Br in I-43m was studied in r2SCAN+D3(BJ), where its electron effective mass equals 0.57 electron masses.
Within r²SCAN, SnGa3Pd2Sc6 in I4mm is found to have a volume of 19.2 Å³ per atom.
Ti3Ga on ZnO(0001) was studied in r2SCAN with HSE06 band edges (remark: this method failed its lab check), where its electron barrier equals -0.82 eV and its hole barrier equals 3.32 eV.
BiLaCaSrO6 in Pc (at T = 300 K) was studied in r²SCAN, where its lattice thermal conductivity within one 100 nm grain (a) equals 1.8 W/(m K), its lattice thermal conductivity within one 100 nm grain (b) equals 1.7 W/(m K) and its lattice thermal conductivity within one 100 nm grain (c) equals 1.7 W/(m K).
CsAsCl4 in Pbcm was studied in HSE, where its calculated band gap equals 4.17 eV.
Ru3Ir in Pm-3m was studied in r2SCAN+rVV10, where its volume equals 13.7 Å³ per atom.
AlFeCuO4 in P4122 was studied in r2SCAN+U, where its formation energy equals -1.98 eV per atom.
In substituting for Si (site 2 of 4) in HfTi4Mo3Si8 in Pmm2 (1 in 16) was studied in r²SCAN (remark: doubtful: it includes the strain energy of another functional's geometry), where its substitution energy equals 0.93 eV.
Sn2Ba3Sb4 in C2/m was studied in r2SCAN+rVV10, where its band centre from the Fermi level (filled shells, Sb 5s) equals -8.98 eV, its electrons per atom (filled shells, Sb 5p) equals 4.1 and its band centre from the Fermi level (filled shells, Sb 5p) equals -2.18 eV.
Within r2SCAN+rVV10, Fr2TiAs2 in Ibam is found to have a volume of 38.1 Å³ per atom.
Within r²SCAN, GaPu3 in Pm-3m is found to have a states at Fermi level with spin-orbit coupling of 0.95 per eV per atom.
an a-BaSiO3/SiGe gate stack was studied in r²SCAN (remark: a learned potential made the glass; this method failed its lab check), where its insulator density equals 3.955 g/cm³ and its insulator's optical permittivity equals 2.656.
Zn incorporated on the Ge sublattice in Rh6LaGe3As in P-6m2 (1/9 substitution) was studied in rev-vdW-DF2, where its density of states within about 0.4 eV of the Fermi level equals 0.419 states/eV per atom.
MoO5As in P4/n was studied in r2SCAN+U+rVV10, where its magnetic moment equals 0.00 μB per atom.
Within r²SCAN, RhMnBaO6 in P312 is found to have a nearest neighbours (Mn–O) of 1.87 Å, a nearest neighbours (Rh–O) of 1.92 Å and a nearest neighbours (Ba–O) of 2.66 Å.
Within r²SCAN, LaIn3 in Pm-3m is found to have a unscreened plasma energy of free electrons of 5.83 eV, a lowest plasmon of 11.81 eV, a plasmonic quality −ε1/ε2 at 633 nm of 0.85, a sunlight absorbed by an opaque piece of 28 %, a daylight through a 10 nm film of 22 % and a mean interband ε2 from 800 to 2500 nm of 36.
Within PET-MAD-S 1.6 (machine-learned potential), Pb4Cd2Te5Se in C2/m is found to have a shear modulus (Hill average) of 18.39 GPa, a Young's modulus (Hill average) of 48.02 GPa, a highest zone-centre vibration of the computed cell of 125.1 cm⁻¹, a Poisson's ratio (Hill average) of 0.305, a longitudinal speed of sound in a polycrystal of 2.927 km/s and a transverse speed of sound in a polycrystal of 1.549 km/s.
PbMo3Nb3Ge in R3 (under uniaxial strain of +3% in the [0001] direction, other dimensions fixed) was studied in GGA-PBEsol, where its density of states within about 0.2 eV of the Fermi level equals 0.454 states/eV per atom, its energy relative to the unstrained cell equals 14.03 meV/atom and its uniaxial stress, positive in tension equals 8.633 GPa.
Within r²SCAN, Ni9V2As in P4/mmm is found to have an interband ε2 (0.5 eV) of 70, an interband ε2 (0.75 eV) of 56, an interband ε2 (1 eV) of 60, an interband ε2 (1.25 eV) of 49, an interband ε2 (1.5 eV) of 50 and an interband ε2 (2 eV) of 39.
Within r²SCAN, Sr3Li4Si2N6 in C2/m (at T = 300 K) is found to have a median free path (heat carriers) of 13 nm, a median speed (heat carriers) of 3.0 km/s and a median lifetime (heat carriers) of 4.7 ps.
Within r²SCAN, YSbO2S in P21/m is found to have a gap slope with pressure of -45.0 meV/GPa, a calculated gap slope with log volume of 3.44 eV, a calculated least direct gap slope with log volume of 2.48 eV and a hydrostatic bulk modulus of 76.4 GPa.
Within r²SCAN, MnFeZrGe2 in I-4m2 (+1% biaxial strain in the (110) plane) is found to have a calculated band gap of 0.00 eV.
Within r2SCAN+rVV10, SnCdRbCsTe4 in Fdd2 is found to have a volume of 41.1 Å³ per atom.
ordered ZnGePSb0.5As0.5 in P1 was studied in r²SCAN, where its lowest optical phonon at the zone centre (negative if imaginary) equals 76.71 cm⁻¹.